{"formula": "Ca₄AgIn₁₂", "sg": "Im3̄m, cubic", "xc": "r²SCAN", "shear modulus [GPa]": 20.1, "Young's modulus [GPa]": 52.5, "Poisson ratio": 0.31, "density [g/cm³]": 6.25, "hydrostatic bulk modulus [GPa]": 45.3, "universal anisotropy index": 0.10}
{"formula": "Y₈SnGe₃Te₄", "sg": "R3̄m, rhombohedral", "xc": "r2SCAN+rVV10", "electrons per atom (filled shells, Y 4d)": 2.0, "band centre from the Fermi level (filled shells, Y 4d) [eV]": -2.36, "electrons per atom (filled shells, Sn 5s)": 1.3, "band centre from the Fermi level (filled shells, Sn 5s) [eV]": -6.98, "electrons per atom (filled shells, Sn 5p)": 3.2, "band centre from the Fermi level (filled shells, Sn 5p) [eV]": -1.28}
{"formula": "CrNiPd₁₄", "sg": "Amm2, orthorhombic", "xc": "r2SCAN + spin-orbit coupling", "spin magnetisation [T]": 0.05}
{"formula": "skutterudite LaRu₄Sb₁₂ (211) surface", "case": "terminated by Sb over Sb and Sb", "xc": "r²SCAN", "work function [eV]": 4.70}
{"formula": "Pt₃Bi gate electrode on a-Al₂O₃", "xc": "r²SCAN", "remark": "a learned potential made the glass", "work function of the parted electrode [eV]": 4.097, "unrelaxed work of separation [J/m²]": 0.374}
{"formula": "SrBi₅O₉", "sg": "P1, triclinic", "xc": "r2SCAN+rVV10", "plasma frequency [eV]": 1.53, "rms Fermi velocity [×10⁵ m/s]": 5.85, "resistivity times mean free path [×10⁻¹⁶ Ω m²]": 123, "lowest plasma frequency [eV]": 0.07, "highest plasma frequency [eV]": 2.62, "resistivity times mean free path along best axis [×10⁻¹⁶ Ω m²]": 41.8}
{"formula": "In₂GeTe", "sg": "I4̄2d, tetragonal", "xc": "HSEsol", "net magnetic moment [μB per atom]": 0.00}
{"formula": "Hf₂CoIrBi₂", "sg": "Pm, monoclinic", "xc": "r²SCAN", "nearest neighbours (Co–Bi) [Å]": 2.63, "nearest neighbours (Hf–Co) [Å]": 2.63, "nearest neighbours (Hf–Ir) [Å]": 2.72}
{"formula": "Pb₂OSe", "sg": "I4̄2d, tetragonal", "xc": "HSE06", "lowest optical phonon at the zone centre (negative if imaginary) [cm⁻¹]": -148.8}
{"formula": "W₂P", "sg": "I4/mcm, tetragonal", "xc": "HSE06", "lowest optical phonon at the zone centre (negative if imaginary) [cm⁻¹]": 92.15}
{"formula": "Mg₁₅Cd₈ZnTe₈Se₁₆ (1̄11) surface", "sg": "P1, triclinic", "xc": "r²SCAN", "surface energy [J/m²]": 0.38}
{"formula": "BaCN₂", "sg": "R3̄c, rhombohedral", "xc": "r²SCAN", "mean Bader charge (Ba) [e]": 1.61, "mean Bader charge (C) [e]": 1.61, "mean Bader charge (N) [e]": -1.61}
{"formula": "Fr2HfSe3", "sg": "Cmcm", "xc": "r2SCAN+rVV10", "volume [Å³ per atom]": 37.8}
{"formula": "Sr₂Rh₃O₈", "sg": "C2/m, monoclinic", "xc": "r²SCAN", "shear modulus [GPa]": 42.0, "Young's modulus [GPa]": 114, "Poisson ratio": 0.35, "density [g/cm³]": 5.72, "hydrostatic bulk modulus [GPa]": 124, "universal anisotropy index": 1.2}
{"formula": "ZnGaON", "sg": "Pca21", "case": "N on O's site, in equilibrium with the phases into which the crystal would decompose", "xc": "r2SCAN with HSE06 band edges", "formation energy with Fermi level in mid gap [eV]": 1.77}
{"formula": "CaYCuTe2S", "sg": "Cmcm", "xc": "HSE06", "computed least direct gap [eV]": 1.65, "computed band gap with spin-orbit coupling [eV]": 0.96, "computed least direct gap with spin-orbit coupling [eV]": 1.46}
{"formula": "Ca₃(BO₃)P", "sg": "P6₃/mmc, hexagonal", "case": "at 600 K", "xc": "r²SCAN", "cubic forces at classical thermal displacements percent of harmonic": 20, "four phonon percent of heat carrying phonons scattering": 18, "tunnelling percent of conductivity": 25}
{"formula": "tetragonal chalcocite (Cu₂S)", "xc": "r²SCAN", "electron Frohlich coupling": 0.190, "electron polaron binding [meV]": 5.1, "electron polaron mass [m_e]": 0.29, "hole Frohlich coupling": 0.374, "hole polaron binding [meV]": 10, "hole polaron mass [m_e]": 1.1}
{"formula": "Rh₂SbAs", "sg": "P2₁/m, monoclinic", "xc": "r²SCAN", "plasma frequency [eV]": 3.12, "rms Fermi velocity [×10⁵ m/s]": 3.72, "resistivity times mean free path [×10⁻¹⁶ Ω m²]": 21.2, "lowest plasma frequency [eV]": 2.66, "highest plasma frequency [eV]": 3.55, "resistivity times mean free path along best axis [×10⁻¹⁶ Ω m²]": 16.6}
{"formula": "MnRhIr₂", "sg": "I4̄m2, tetragonal", "xc": "r²SCAN", "electrons per atom (filled shells, Mn 3d)": 5.5, "band centre from the Fermi level (filled shells, Mn 3d) [eV]": -3.01, "electrons per atom (filled shells, Rh 4d)": 8.2, "band centre from the Fermi level (filled shells, Rh 4d) [eV]": -3.16, "electrons per atom (filled shells, Ir 5d)": 7.9, "band centre from the Fermi level (filled shells, Ir 5d) [eV]": -3.54}
{"formula": "KMgZnCl₅", "sg": "C2/c, monoclinic", "xc": "r2SCAN+rVV10", "mean Bader basin volume (K) [Å³]": 21.1, "mean Bader basin volume (Mg) [Å³]": 5.6, "mean Bader basin volume (Zn) [Å³]": 12.5, "mean Bader basin volume (Cl) [Å³]": 32.0}
{"formula": "Pd₁₂Au₃Sn", "sg": "P4/mmm, tetragonal", "xc": "r²SCAN", "interband ε2 (3 eV)": 10, "interband ε2 (5 eV)": 5.1}
{"formula": "Hf₄Fe₂In₃Sn₂", "sg": "P2/m, monoclinic", "xc": "r²SCAN", "mean Bader charge (Hf) [e]": 1.28, "mean Bader charge (Fe) [e]": -1.18, "mean Bader charge (In) [e]": -0.47, "mean Bader charge (Sn) [e]": -0.68}
{"formula": "SrMn(SeO₃)₂", "sg": "P2₁/c, monoclinic", "xc": "r2SCAN+U", "energy above hull [meV/atom]": 0.0, "density [g/cm³]": 4.14}